At the r²SCAN and r²SCAN+rVV10 level, Au2BaGeS3Se (P1) shows a static dielectric constant of 12.0.

At the r²SCAN+rVV10 level, a Zn2SnO4(101) (Imma) [spinel (111)]/SiC(111)A (F-43m) junction, lattice match 4 shows an interfacial work of separation of 5.15 J m-2 and a shortest film–substrate distance of 1.71 angstrom.

According to r2SCAN, Ag2CuTaS4 (Pmn21) has a me* of 1.20 m_e.

At the HSE06 + spin-orbit coupling level, GeSSe (Pmm2) shows an undoped Seebeck coefficient at 600 K of -313 uV/K and an undoped Seebeck coefficient at 900 K of -216 uV/K.

At the r²SCAN+D4 level, Sb4TeS2 (R-3m) shows a bulk modulus of 35 GPa.

According to r²SCAN+rVV10, a film of Co(0001) on Sn-terminated CaSnO3(010) (orthorhombic perovskite type) has an interface distance d_int of 1.40 angstrom.

At the r²SCAN+rVV10 level, KNaCa2Br6 (R3) shows a me* of 0.38 m_e.

According to r2SCAN, FNa5O16Si4Y4 (I-4) has a heat of formation of -3.20 eV atom⁻¹.

At the r²SCAN+rVV10 level, the potassium yttrium telluride KYTe2 (R-3m) shows a K RMS displacement per axis at 298 K of 0.138 angstrom, an Y RMS displacement per axis at 298 K of 0.106 angstrom and a Te RMS displacement per axis at 298 K of 0.106 angstrom.

At the HSE06 level, the rubidium lithium yttrium bromide RbLi2YBr6 (R3) shows a calculated band-gap energy of 5.52 eV.

According to r²SCAN+U, BiCu(PO4)2 (P21/m) has a N_6s(EF) of Bi in states/(eV·Bi atom) of 0.43, a N_6p(EF) of Bi in states/(eV·Bi atom) of 0.027, a N_3d(EF) of Cu in states/(eV·Cu atom) of 0.023, a N_3p(EF) of P in states/(eV·P atom) of 0.008 and a N_2p(EF) of O in states/(eV·O atom) of 0.18.

According to HSE06, Cr_Al in amorphous Al2SiO5 (remark: this method missed its lab check; a learned potential made the glass; HSE06 spreads holes too much in silica) has a standard deviation of the vertical +2 → +1 trap level above the valence band edge, taken over sites of 0.71 eV, a standard deviation of the vertical +1 → 0 trap level above the valence band edge, taken over sites of 0.73 eV, a standard deviation of the vertical 0 → -1 trap level above the valence band edge, taken over sites of 0.34 eV and a standard deviation of the vertical -1 → 0 trap level above the valence band edge, taken over sites of 0.67 eV.

At the r²SCAN+U level, Mg2FeO4 (Fd-3m) shows a magnetic polarization J of 0.64 T and a degree of spin polarisation at the Fermi energy of 100 %.

At the PBEsol+DMFT level, the manganese nickel arsenide MnNi2As (P4/mmm) shows a max. long-lived d moment (PM state) of 3.254 Bohr magnetons and a largest instantaneous d-shell magnetic moment of 3.467 Bohr magnetons.

According to r²SCAN+U, CaMnO8S2 (C2/m) has a convex hull distance ΔE_hull of 18 meV atom⁻¹ and a density of 3.07 g cm⁻³.

At the r²SCAN+rVV10 level, Ag2GaSe4Te (P1) shows an unscreened Drude plasma energy of 1.76 eV, a lowest principal unscreened plasma frequency of 1.18 eV, a lowest plasmon frequency of 16.12 eV, an interband absorption edge of 0.35 eV, a solar energy absorption of an opaque layer of 65 % and a luminous transmittance T_lum for a 10 nm thin film of 34 %.

According to r²SCAN+rVV10, MgSnZn2O4 (Pmm2) has a me* of 0.55 m_e.

At the r2SCAN level, the (010) surface plane of cobalt oxide Co2O3 (Pbcn) (spin-unpolarized) shows an E_surf of 2.39 J m-2.

According to HSE06 + spin-orbit coupling, Ca2MgBiN (P4/mmm) has a σ/τ at zero doping and T = 300 K of 6.4 ×10¹⁸ per Ω m s, a σ/τ at zero doping and T = 600 K of 8.0 ×10¹⁸ per Ω m s and a σ/τ at zero doping and T = 900 K of 10 ×10¹⁸ per Ω m s.

At the r2SCAN level, the Ti-Ni-Al compound Ti3Ni4Al (P4/mmm) shows a shear modulus of 44.1 GPa, a Young's modulus of 122 GPa, a Poisson's ratio σ of 0.38, a density of 6.48 g cm⁻³, a K of 174 GPa and an elastic anisotropy index Aᵁ of 1.1.

At the r²SCAN with HSE06 band edges level, Cr_Cd in cesium rubidium cadmium hydride CsRb2CdH5 (I4/mcm) shows an E_ZPL (hole capture, initial charge -1) of 2.49 eV, a relaxation energy for hole capture in charge state -1 of 0.99 eV, an avg. phonon energy (h⁺ capture at q = -1) of 72 meV, a classical barrier ΔEb for non-radiative hole capture in the -1 charge state of 0.57 eV, a luminescence band maximum for radiative capture of a hole by the defect with charge -1 of 1.50 eV and a photoluminescence linewidth at room temperature for recombination of a valence-band hole with the defect in charge state -1 of 0.67 eV.

According to r²SCAN+rVV10, the zinc manganese indium sulfide ZnMnIn4S8 (Cm) has a specific heat capacity at constant volume cV (T = 298 K) of 0.381 J/(g K).

At the r2SCAN level, the Y-Ir-Ga compound Y2IrGa (P4/mmm) shows an ε2^inter(3 eV) of 14 and an ε2^inter(5 eV) of 8.5.

According to r2SCAN, the (02-27) surface plane of barium terbium oxide Ba3Tb4O9 (R32) has an E_surf of 0.93 J m-2.